Computed values

[SevenNet-l3i5 (machine-learned potential)] Ti4Zn intermetallic (I4/mmm): frequency of the lowest Γ-point optical mode (negative values denote imaginary frequencies) = 75.63 cm⁻¹
[DFT (r2SCAN)] GeIrSe (P21/c): V/N = 18.1 Å3/atom
[DFT (r2SCAN)] AgBaSeF (P4/nmm): largest ω_LO among the polar modes = 338 cm⁻¹
[DFT (r2SCAN)] cubic zirconia: dE_g/dP = 12.1 meV/GPa, calculated dE_g/d ln V = -3.12 eV, calculated rate of change of the minimum vertical gap with the natural logarithm of volume = -3.91 eV, incompressibility K = 257 GPa; vs lab value: ZrO2 (cubic, Fm-3m): bulk modulus 239 GPa (film, nanostructure, nanocrystalline, 5-10 nm grains, stabilizer-free, derived from indentation, nanoindentation)
[r2SCAN+U shifted to the HSE06 gap] thallium iron protactinium oxide (TlFePaO5) (P-1): refractive index (589 nm, nearly ⊥ ab plane) = 2.05, RI at 589 nm (vibration direction 34° from b) = 2.58, real part of the refractive index at 589 nm with the electric field 53° off the a axis = 2.92
[DFT-PBEsol] PdPt2Al3 (P4/mmm): bulk modulus = 191 GPa
[r2SCAN+rVV10] SrCa2Ni (Cmcm): unscreened Drude plasma energy = 2.47 eV, smallest principal Drude plasma energy ħω_p = 2.16 eV, lowest volume plasmon energy E_p = 5.65 eV, −Re(ε)/Im(ε) at a wavelength of 633 nm = 0.69, solar absorptance of an opaque sample = 36 %, luminous transmittance of a 10 nm thick film = 39 %
[HISS] Mg6Pd2Zn (P-3m1), (11-20) surface, 4.6 Å film (remark: doubtful): D(E) averaged from about 0.2 eV below to about 0.2 eV above E_F = 0.435 states/eV per atom
[DFT (r2SCAN)] Hg4SSe2Te (R3m), on the lattice of Cd4SSe2Te: frequency of the lowest Γ-point optical mode (negative values denote imaginary frequencies) = 13.07 cm⁻¹
[DFT (r2SCAN)] Gd2ZrO5 (Cmcm): F_vib(50 K) = 58 meV atom⁻¹, F_vib(100 K) = 56 meV atom⁻¹, F_vib(200 K) = 46 meV atom⁻¹, F_vib(298 K) = 27 meV atom⁻¹, F_vib(600 K) = -69 meV atom⁻¹, F_vib(1000 K) = -251 meV atom⁻¹
[DFT (r2SCAN)] Sr2Au3Sn intermetallic (Pmm2): R at λ = 450 nm = 46 %, R at λ = 550 nm = 43 %, R at λ = 633 nm = 50 %, R at λ = 650 nm = 51 %
[DFT (r2SCAN)] La8Ge5Sb (I-4): shear modulus = 28.8 GPa, elastic modulus (E) = 73.1 GPa, Poisson ratio (ν) = 0.27, density = 6.28 g/cm3, incompressibility K = 52.5 GPa, elastic anisotropy (universal index) = 0.14
[r2SCAN+rVV10] Pt (001) coating on Ta3N5 (110) (pseudobrookite type) (remark: this method failed its lab check): work of separation W_sep = 2.12 J m-2, effective work of adhesion min(W_sep, 2γ_metal) = 2.12 J m-2, contact angle (CA) = 99 deg
[r2SCAN+SOC] ordered HfSn0.5Ge0.5O4 (Cmm2), Ti_Sn, 1 out of 4: calculated width of the largest electronic gap close to E_F = 2.857 eV, calculated E_gap (HOMO-LUMO) = 2.857 eV
[r2SCAN+rVV10] cesium protactinium neptunium selenide (Cs3PaNp2Se6) (C2/m): magnetic moment = 0.00 Bohr magnetons per atom
[RPBE] c-indium oxide: static k value = 12.6
[r2SCAN+rVV10] amorphous C48H27B25 at 2.213 g/cm³ (remark: a learned potential made the glass; the glass is under strong stress): minimum thermal conductivity at 300 K (Cahill-Pohl model) = 2.0 W/m-K, κ_min (Cahill-Pohl, high-T limit) = 3.9 W/m-K, longitudinal acoustic velocity = 11.6 km/s, transverse elastic wave velocity = 6.54 km/s
[r2SCAN+rVV10] potassium copper tantalum sulfide (K3Cu3Ta2S8) (C2/c): m_h* (∥ b) = 1.0 m_0, m* of holes at 8° from the normal to (100) = 24 m_0, hole effective mass at 8° from the c axis = 44 m_0
[r2SCAN+rVV10] R32 Ni3S2(10-11) on Fd-3m C(100): shortest interatomic distance across the interface = 1.84 angstrom
[r2SCAN+rVV10, against HSE06's band edges] mercury beryllium telluride (HgBe4Te5) (P-4m2), H_i: donor ionization energy = 1.29 eV, acceptor ionisation energy (E_A − E_V) = 0.31 eV, depth of the defect's deepest level from the nearer band edge = 0.31 eV, formation energy of H_i⁺ at the VBM = 1.27 eV
[DFT (r2SCAN)] Ni6GeSb (Pmm2): Sb quadrupolar coupling constant C_Q (absolute value) = 15.5 MHz, highest ν_NQR(Sb) = 4.35 MHz
[hybrid DFT (HSE06)] sodium nickel silicide (Na6Ni3Si34) (R-3m): calculated energy band gap = 0.00 eV
[r2SCAN+SOC] barium magnesium antimonide (BaMg2Sb2) (P-3m1) (remark: The undoped crystal's own electrons and holes change the coefficient by 10 μV/K or more up to 10¹⁸ per cm³ at 900 K, and the second set's often at heavier doping and lower temperature too. Those values hang on the gap, and on giving electrons and holes the same relaxation time. r2SCAN usually makes a gap too narrow. HSE06 gives these bands a gap of 1.14 eV): undoped Seebeck coefficient at 600 K in the density-of-states scattering model = 361 μV/K, undoped Seebeck coefficient at 900 K in the density-of-states scattering model = 195 μV/K
[optPBE-vdW] B3N (Cmmm): D(E) averaged from about 0.2 eV below to about 0.2 eV above E_F = 0.130 states/eV per atom